Calculated properties

## Au1 Bi1 (No. 225), (110) surface plane, t_film = 18.6 Å
HISS+SOC results
density of states within about 0.2 eV of the Fermi level: 0.414 states/eV per atom

## As1 Cd1 P1 Sn1 (No. 24), tin on the cadmium site
HSE06 results
remark: further charges may be stable
transition level above valence band (+2/+1): 0.73 eV
transition level below conduction band (+2/+1): 0.02 eV
transition level above valence band (+1/0): 0.75 eV
transition level below conduction band (+1/0): 0.00 eV

## C20H24N2 (No. 2)
r2SCAN+rVV10 results
formation energy: -0.06 eV per atom

## xenon difluoride (No. 139), 6 GPa
rVV10 results
volume: 17.1 Å³ per atom

## As6 Co3 Nb2 (No. 12)
r2SCAN+rVV10 results
volume: 15.4 Å³ per atom

## O4 Ta1 Zr1 (No. 14)
r2SCAN+rVV10 results
bulk modulus: 234 GPa

## Ag4 Si4 Sr3 (No. 71)
r2SCAN results
shear modulus: 33 GPa
Young's modulus: 84 GPa

## Au9 Ba1 Sr2 (No. 166)
r2SCAN results
calculated band gap with spin-orbit coupling: 0.00 eV

## Li1 Rb1 S2 Zn1 (No. 119), temperature: 300, grain: 50
PBEsol results
lattice thermal conductivity along c at 300 K by the Boltzmann equation in PBEsol: 1.49 W/(m K)

## Ba2Ca2Sb2O (I4/mmm)
r2SCAN and r2SCAN+rVV10 results
electronic permittivity: 8.01
ionic permittivity: 11.6
refractive index: 2.83
birefringence: 0.296
reflectance below the gap: 0.228
electronic polarisability: 35.1 Å³ per formula unit

## Ga8 In6 Mg1 (No. 148)
r2SCAN results
volume: 21.7 Å³ per atom

## Ca5 Cr3 O12 (No. 62)
r2SCAN+U results
magnetisation: 0.17 T
spin polarisation at Fermi level: 100 %